Calculated properties

At the DFT (r2SCAN) level, Zr2AlSi2 (C2/c, #15) shows a modulus of the aluminum nuclear quadrupole coupling e²Qq/h of 2.45 MHz, a highest nuclear quadrupole resonance frequency of aluminum of 0.733 MHz, a zz component of the Si electric-field-gradient tensor in its principal axis system of 3.00 ×10²¹ V/m² and an EFG asymmetry parameter η at the Si site of 0.80.